Calculated properties

| Formula | Theory | Remark | Barrier height for holes going from the film to the substrate [eV] | Barrier height for electrons going from the substrate to the film [eV] |
|---|---|---|---|---|
| Si (100)/SrAl₄O₇ (110) interface | r²SCAN+rVV10 with HSE06 band edges | - | 3.90 | -0.573 |
| rhombohedral GeTe (11-20)/Ba₂ZrO₄ (001) interface | r²SCAN+rVV10 with HSE06 band edges | - | 1.80 | -2.11 |
| Fm-3m SrS(100) on Fm-3m PbS(100), fit 2 | r²SCAN+rVV10 with HSE06 band edges | - | -1.21 | 1.76 |
| BeSe (110)/Ca₂Ga₂O₅ (010) interface | r²SCAN+rVV10 with HSE06 band edges | - | 1.87 | 1.20 |
| F-43m TiNiSn(100) on C2/m Ga2O3(100) | r²SCAN+rVV10 with HSE06 band edges | - | 3.54 | -0.0316 |
| PrOBr (001)/rhombohedral BaTiO₃ (11-20) interface | r²SCAN+rVV10 with HSE06 band edges | 4f levels left out | -0.831 | 0.881 |
| CdP₂ (100)/AlInN₂ (010) [wurtzite (10-10)] interface | r²SCAN+rVV10 with HSE06 band edges | - | 0.71 | 0.31 |
| AgLaOS (001)/ScN (100) interface | r²SCAN+rVV10 with HSE06 band edges | - | -0.27 | 1.20 |
| WSe₂ (0001)/ZrSe₂ (0001) interface | r²SCAN+rVV10 with HSE06 band edges | - | 0.58 | 1.15 |
| LuTaO₄ (010)/trigonal La₂O₃ (0001) interface | r²SCAN+rVV10 with HSE06 band edges | - | -1.60 | -1.16 |
| Bi₂GeO₅ (100)/Mg₂Si (111) interface | r²SCAN+rVV10 with HSE06 band edges | - | -3.13 | -0.139 |
| AlInP₂ (100) [zincblende (110)]/CdCN₂ (01-12) interface, coincidence cell 3 | r²SCAN+rVV10 with HSE06 band edges | - | 1.04 | -0.375 |
| Y₂GeO₅ (20-1)/P (010) interface | r²SCAN+rVV10 with HSE06 band edges | - | -4.18 | 1.29 |
| I-42d CuAlS2(101) on P-3m1 BaMg2Bi2(10-11) | r²SCAN+rVV10 with HSE06 band edges | - | -2.02 | 0.547 |
| Fd-3m ZnAl2O4(100) on F-43m InP(100), fit 2 | r²SCAN+rVV10 with HSE06 band edges | - | -2.66 | 2.00 |
| Sr₄P₂O (101)/LiTaO₃ (11-20) interface | r²SCAN+rVV10 with HSE06 band edges | - | 3.57 | 0.23 |
| CaO₂ (001)/GeS (100) interface | r²SCAN+rVV10 with HSE06 band edges | - | -1.20 | 2.23 |
| ZnSnP₂ (110)/AlInAs₂ (100) [zincblende (110)] interface | r²SCAN+rVV10 with HSE06 band edges | not checked against measurements | -0.19 | 0.13 |
| Ba₂MgWO₆ (110)/Na₃OCl (110) interface | r²SCAN+rVV10 with HSE06 band edges | - | -2.45 | -1.82 |
| PrBr₃ (10-10)/WSe₂ (0001) interface | r²SCAN+rVV10 with HSE06 band edges | 4f levels left out | -2.60 | 0.30 |
| ZrS₂ (0001)/tetragonal GeO₂ (110) interface | r²SCAN+rVV10 with HSE06 band edges | - | 2.45 | 0.37 |
| F-43m BN(110) on P42/mnm MgF2(100) | r²SCAN+rVV10 with HSE06 band edges | - | 5.34 | 1.50 |
| Sr₂Sn (001)/Ba₃As₂O₈ (01-12) interface | r²SCAN+rVV10 with HSE06 band edges | - | 5.33 | -0.41 |
| CaS (100)/cubic PbTiO₃ (100) interface | r²SCAN+rVV10 with HSE06 band edges | - | 1.26 | 1.95 |
| ZnSnP₂ (101)/CdSiAs₂ (101) interface, coincidence cell 2 | r²SCAN+rVV10 | not checked against measurements | -0.11 | 0.06 |
| ZnSe (110)/K₂O (110) interface, coincidence cell 3 | r²SCAN+rVV10 with HSE06 band edges | - | -0.263 | -1.14 |
| AgIn₅Se₈ (001)/Si (100) interface | r²SCAN+rVV10 with HSE06 band edges | - | -0.279 | -0.213 |
| CdGeAs₂ (110)/InSe (0001) [P6₃/mmc] interface | r²SCAN+rVV10 with HSE06 band edges | - | 0.601 | -0.0668 |
| P-4m2 InGaSb2(001) [zincblende (100)] on I4/mmm Sr2ZnN2(001) | r²SCAN+rVV10 with HSE06 band edges | - | 0.84 | -0.67 |
| Rb₂Se (110)/Cu₃TaS₄ (110) interface | r²SCAN+rVV10 with HSE06 band edges | - | 0.468 | 0.252 |
| Pnna GeAsSe(001) on R-3m KPrO2(10-14) | r²SCAN+rVV10 with HSE06 band edges | 4f levels left out | -0.46 | -3.21 |
| ZnSnAs₂ (100)/GaSb (100) interface, coincidence cell 2 | r²SCAN+rVV10 with HSE06 band edges | not checked against measurements | -0.33 | -0.30 |